1. YTi2Ga4 [I4/mmm]: DFT-r2SCAN unit cell volume (Z = 2) 247.4 Å³, volume per atom 17.67 Å³